Calculated properties

Compound, System, Theory, Remark, Highest stable q [e], q_min (most negative stable charge) [e]
α-quartz silica, gallium–arsenic complex (Ga_{Si}–As_{Si}), DFT-HSE06, shallow levels aren't counted, 1, -2